When Th₃Zr₃PdSb₂ [P6̄2m, #189] is calculated with r²SCAN, the unit cell volume is 235.4 Å³ and the number of atoms in the cell is 9.

When SnSi₂Ge₃ [I4̄m2, #119] is calculated with MACE-MPA-0 (machine-learned potential), the unit cell volume is 286.5 Å³ and the number of atoms in the cell is 12.

When TiAl [I4₁/amd, #141] is calculated with r²SCAN, the unit cell volume (Z = 4) is 129.8 Å³ and the volume per atom is 16.22 Å³.

We ran r²SCAN on Li₄ReO₅ [I4/m, #87] and found that its unit cell volume (Z = 2) is 172.8 Å³.